Computed values

1. Ir4 Sc1 Ti2 V2 Y1 [C222, #21], -3% biaxial strain in the (001) plane: r²SCAN longest V–neighbour distance in the first coordination sphere 2.458 Å, strain perpendicular to the (001) plane 3.511 %